r²SCAN + SOC predicts that positive charge carriers (holes) in ErCl3 (C2/m) has a Seebeck coefficient S at T = 300 K and doping concentration 1e+18 cm⁻³ of 621 μV/K, a Seebeck coefficient S at T = 300 K and doping concentration 1e+19 cm⁻³ of 423 μV/K, a Seebeck coefficient S at T = 300 K and doping concentration 1e+20 cm⁻³ of 232 μV/K and a Seebeck coefficient S at T = 300 K and doping concentration 1e+21 cm⁻³ of 83 μV/K.
r²SCAN + SOC gives positive charge carriers (holes) in full-Heusler Ru2TiGe (remark: The undoped crystal's own electrons and holes change the coefficient by 10 μV/K or more up to 10¹⁹ per cm³ at 300 K, up to 10¹⁹ at 600 K and up to 10²⁰ at 900 K, and the second set's often at heavier doping and lower temperature too. Those values hang on the gap, and on giving electrons and holes the same relaxation time. HSE06 gives these bands a gap of 0.69 eV) a Seebeck coefficient S at T = 300 K and doping concentration 1e+18 cm⁻³ of 107 μV/K, a Seebeck coefficient S at T = 300 K and doping concentration 1e+19 cm⁻³ of 168 μV/K and a Seebeck coefficient S at T = 300 K and doping concentration 1e+20 cm⁻³ of 64 μV/K.
r²SCAN + SOC gives negative charge carriers (e⁻) in AlB2-type ZrB2 (remark: The undoped crystal's own electrons and holes change the coefficient by 10 μV/K or more up to 10²¹ per cm³ at 300 K, up to 10²¹ at 600 K and up to 10²¹ at 900 K, and the second set's often at heavier doping and lower temperature too. Those values hang on the overlap, and on giving electrons and holes the same relaxation time. r2SCAN can close a real gap. HSE06 gives these bands no gap) a Seebeck coefficient S at T = 300 K and doping concentration 1e+18 cm⁻³ of -11 μV/K, a Seebeck coefficient S at T = 300 K and doping concentration 1e+19 cm⁻³ of -11 μV/K, a Seebeck coefficient S at T = 300 K and doping concentration 1e+20 cm⁻³ of -11 μV/K and a Seebeck coefficient S at T = 300 K and doping concentration 1e+21 cm⁻³ of -10 μV/K.
r²SCAN + SOC predicts that positive charge carriers (holes) in NaErS2 (R-3m) has a Seebeck coefficient S at T = 300 K and doping concentration 1e+18 cm⁻³ of 512 μV/K, a Seebeck coefficient S at T = 300 K and doping concentration 1e+19 cm⁻³ of 320 μV/K, a Seebeck coefficient S at T = 300 K and doping concentration 1e+20 cm⁻³ of 166 μV/K and a Seebeck coefficient S at T = 300 K and doping concentration 1e+21 cm⁻³ of 86 μV/K.
r²SCAN + SOC gives negative charge carriers (e⁻) in Bi2Ti2O7 (C2/m) a Seebeck coefficient S at T = 300 K and doping concentration 1e+18 cm⁻³ of -498 μV/K, a Seebeck coefficient S at T = 300 K and doping concentration 1e+19 cm⁻³ of -304 μV/K, a Seebeck coefficient S at T = 300 K and doping concentration 1e+20 cm⁻³ of -143 μV/K and a Seebeck coefficient S at T = 300 K and doping concentration 1e+21 cm⁻³ of -57 μV/K.
HSE06 + SOC gives negative charge carriers (e⁻) in Mg2CdSe3 (Cc) a Seebeck coefficient S at T = 300 K and doping concentration 1e+18 cm⁻³ of -282 μV/K, a Seebeck coefficient S at T = 300 K and doping concentration 1e+19 cm⁻³ of -112 μV/K and a Seebeck coefficient S at T = 300 K and doping concentration 1e+20 cm⁻³ of -29 μV/K.
r²SCAN + SOC predicts that positive charge carriers (holes) in Ba3SrCa2W2O12 (P1) has a Seebeck coefficient S at T = 300 K and doping concentration 1e+18 cm⁻³ of 765 μV/K, a Seebeck coefficient S at T = 300 K and doping concentration 1e+19 cm⁻³ of 567 μV/K, a Seebeck coefficient S at T = 300 K and doping concentration 1e+20 cm⁻³ of 368 μV/K and a Seebeck coefficient S at T = 300 K and doping concentration 1e+21 cm⁻³ of 171 μV/K.
HSE06 + SOC gives holes in C6H3KN2O4 (Cc) (remark: The holes are so heavy that they may hop rather than move in bands, which the calculation assumes) a Seebeck coefficient S at T = 300 K and doping concentration 1e+18 cm⁻³ of 739 μV/K, a Seebeck coefficient S at T = 300 K and doping concentration 1e+19 cm⁻³ of 541 μV/K, a Seebeck coefficient S at T = 300 K and doping concentration 1e+20 cm⁻³ of 343 μV/K and a Seebeck coefficient S at T = 300 K and doping concentration 1e+21 cm⁻³ of 146 μV/K.
r²SCAN + SOC predicts that negative charge carriers (e⁻) in MgCdSe2 (Pmc21) has a Seebeck coefficient S at T = 300 K and doping concentration 1e+18 cm⁻³ of -272 μV/K, a Seebeck coefficient S at T = 300 K and doping concentration 1e+19 cm⁻³ of -106 μV/K and a Seebeck coefficient S at T = 300 K and doping concentration 1e+20 cm⁻³ of -28 μV/K.
r²SCAN + SOC predicts that negative charge carriers (e⁻) in Cd2OSe (I-42d) (remark: The undoped crystal's own electrons and holes change the coefficient by 10 μV/K or more up to 10¹⁸ per cm³ at 600 K and up to 10¹⁹ at 900 K, and the second set's often at heavier doping and lower temperature too. Those values hang on the gap, and on giving electrons and holes the same relaxation time. r2SCAN usually makes a gap too narrow. HSE06 gives these bands a gap of 0.81 eV) has a Seebeck coefficient S at T = 300 K and doping concentration 1e+18 cm⁻³ of -163 μV/K and a Seebeck coefficient S at T = 300 K and doping concentration 1e+19 cm⁻³ of -55 μV/K.
r²SCAN + SOC gives negative charge carriers (e⁻) in Ti2ReB2 (P4/mbm) (remark: The undoped crystal's own electrons and holes change the coefficient by 10 μV/K or more up to 10²¹ per cm³ at 300 K, up to 10²¹ at 600 K and up to 10²¹ at 900 K, and the second set's often at heavier doping and lower temperature too. Those values, of which some even have their sign reversed, hang on the overlap, and on giving electrons and holes the same relaxation time. r2SCAN can close a real gap. HSE06 gives these bands no gap) a Seebeck coefficient S at T = 300 K and doping concentration 1e+18 cm⁻³ of 3 μV/K, a Seebeck coefficient S at T = 300 K and doping concentration 1e+19 cm⁻³ of 3 μV/K, a Seebeck coefficient S at T = 300 K and doping concentration 1e+20 cm⁻³ of 2 μV/K and a Seebeck coefficient S at T = 300 K and doping concentration 1e+21 cm⁻³ of 0 μV/K.
HSE06 + SOC predicts that negative charge carriers (e⁻) in CdCN2 (R-3m) has a Seebeck coefficient S at T = 300 K and doping concentration 1e+18 cm⁻³ of -550 μV/K, a Seebeck coefficient S at T = 300 K and doping concentration 1e+19 cm⁻³ of -354 μV/K, a Seebeck coefficient S at T = 300 K and doping concentration 1e+20 cm⁻³ of -172 μV/K and a Seebeck coefficient S at T = 300 K and doping concentration 1e+21 cm⁻³ of -52 μV/K.